- Ni2CuAuSn8 (space group P4/mmm), 2 + 2 superlattice: r2SCAN meta-GGA heat of formation -0.04 eV/atom
- RbFe2Br8 (space group C2/m): r2SCAN meta-GGA TMF 200 K
- Ca3LaPt4 (space group P4/mmm): r2SCAN meta-GGA lightness in the CIE L*a*b* color space 82, CIELAB red-green coordinate a* -1, CIE 1976 b* coordinate 11, CIELAB chroma 11
- AgCr2O6 (space group P-1): r²SCAN+U stiffness coefficient c44 7.5 GPa, stiffness coefficient c55 12.8 GPa, stiffness coefficient c66 11.2 GPa, stiffness coefficient c14 -0.2 GPa, stiffness coefficient c15 -3.1 GPa, stiffness coefficient c16 -2.0 GPa
- CaV3O8 (space group C2/m): r²SCAN+U hole effective mass at 17° from the c axis 4.5 m0, b-axis hole effective mass 20 m0, effective hole mass along a direction tilted 17° from the normal to the b–c plane 23 m0
- Cm2PoS2 (space group P-3m1): r²SCAN+rVV10 electron effective mass for density of states calculations 1.9 m0, effective density of states in the conduction band at 300 K 6.4e+19 cm⁻³, E(next same-spin CB) − E(lowest CB) 0.30 eV, hole effective mass mp* 1.1 m0, mh* (DOS) 1.9 m0, valence-band effective DOS at 300 K 6.5e+19 cm⁻³
- BaFe3(PO4)3 (space group Imma), (010)-oriented surface, terminated by half a plane of O over half a plane of BaPO2, half a plane of O and FeO2: r²SCAN+U Fe magnetic moment (topmost sites, within atomic spheres) 3.40 Bohr magnetons
- Ca6Ge2NF (space group Fm-3m): HSE06 + spin-orbit coupling intrinsic σ/τ at 300 K 4.5e-06 ×10¹⁸ per Ω m s, intrinsic σ/τ at 600 K 0.0081 ×10¹⁸ per Ω m s, intrinsic σ/τ at 900 K 0.13 ×10¹⁸ per Ω m s
- Li2PtH6 (space group Fm-3m), biaxially strained by +1.2% in the (001) plane: r2SCAN meta-GGA (remark: without LO-TO splitting) maximum zone-center phonon frequency (no LO-TO splitting) 2208 cm⁻¹
- Pb3ZnSnS5 (space group R3m): MACE-MPA-0 (machine-learned potential) lowest optical phonon frequency at Γ (imaginary shown as negative) -33.87 cm⁻¹
- ilmenite-type ZnTiO3, inner-shell 2p electrons of Zn atoms, reference: zinc, in space group 194: r2SCAN meta-GGA core-level-to-VBM binding energy difference 1019.27 eV, core-level ΔEb -2.53 eV, core-level binding energy shift due to initial-state effects -4.44 eV, final-state contribution to the core-level shift 1.91 eV
- Cu3PSe3S (space group Cm): r2SCAN meta-GGA Cu a-axis RMS displacement at 298 K 0.131 Å, √⟨u_b²⟩ of Cu at 298 K 0.126 Å, √⟨u_c²⟩ of Cu at 298 K 0.126 Å, P a-axis RMS displacement at 298 K 0.087 Å, √⟨u_b²⟩ of P at 298 K 0.085 Å, √⟨u_c²⟩ of P at 298 K 0.086 Å
- CuSbS3 (space group R-3), calculated at 300 K: r²SCAN+rVV10 κL,a 18 W m⁻¹ K⁻¹, LTC along the b-axis 18 W m⁻¹ K⁻¹, κ_lat (c axis) 2.3 W m⁻¹ K⁻¹
- BNO4 (space group Pbcm): r²SCAN+rVV10 shear modulus μ 16 GPa, E-modulus 41 GPa
- Hg3SbBr (space group R-3c): HSE06 hybrid DFT theoretical band gap with SOC 0.00 eV
- ZnMnGa4Se8 (space group C2): r²SCAN+rVV10 and PBEsol+U (remark: signs depend on the cell's orientation) piezoelectric strain constant d34 -1.9 pC/N, piezoelectric strain constant d36 0.7 pC/N
- Hf3Ni4Bi4 (space group I-42m), C substituting for Bi (CBi), lattice site 4e (0, 0, 0.27), growth environment where the defect forms most readily: r²SCAN with HSE06 band edges E_form (EF at midgap) 5.83 eV
- BiAsSe3 (space group R3m), holes in the valence band: HSE06 + spin-orbit coupling Seebeck coefficient S at T = 900 K and doping concentration 1e+19 cm⁻³ 357 μV K⁻¹, Seebeck coefficient S at T = 900 K and doping concentration 1e+20 cm⁻³ 295 μV K⁻¹, Seebeck coefficient S at T = 900 K and doping concentration 1e+21 cm⁻³ 126 μV K⁻¹
- C13H11BF2N2O (space group P-1): r²SCAN+rVV10 shortest C–H distance 1.08 Å, shortest C–O distance 1.32 Å, shortest C–N distance 1.33 Å, shortest B–F distance 1.39 Å
- BaCaAu2Zn2 (space group P-3m1): r2SCAN meta-GGA number of electrons in occupied 5p states per Ba atom 6.0, centre of gravity of the occupied Ba 5p states with respect to the Fermi energy -14.04 eV, number of electrons in occupied 5d states per Au atom 9.8, centre of gravity of the occupied Au 5d states with respect to the Fermi energy -4.74 eV, number of electrons in occupied 3d states per Zn atom 10, centre of gravity of the occupied Zn 3d states with respect to the Fermi energy -7.50 eV
- A15 Nb3Sn (space group Pm-3n): RPBE magnetic moment 0.00 μB/atom
- Fe3Se (space group Cmcm): HSE06 hybrid DFT magnetic moment 2.43 μB/atom
- Pd5In3 (space group Cmmm): r2SCAN meta-GGA stiffness coefficient c11 171 GPa, stiffness coefficient c12 130 GPa, stiffness coefficient c13 135 GPa, stiffness coefficient c22 177 GPa, stiffness coefficient c23 109 GPa, stiffness coefficient c33 185 GPa
- V12Zn3Ge (space group Pmmm): r2SCAN meta-GGA magnetic moment 0.00 μB/atom